First-principles data

| Crystal | Space group | Theory | Remark | Result |
|---|---|---|---|---|
| Hg₂Cd₂Se₃Te | Pm | AM05 | - | unit cell volume (8 atoms) 244.5 Å³ |
| Ag₉CuIn₂Sn₄ | Cm | LAK | - | unit cell volume 690.1 Å³; number of formula units Z 2; volume per atom 21.57 Å³ |
| Y₂Rh | Fm3̄m | r²SCAN | doubtful: this method may have relaxed the cell to another structure than the given one | unit cell volume (12 atoms) 315.5 Å³; volume per atom 26.29 Å³ |
| Ca2MnPdSi | Cmcm | r²SCAN | - | unit cell volume 436.4 Å³; number of atoms in the cell 20 |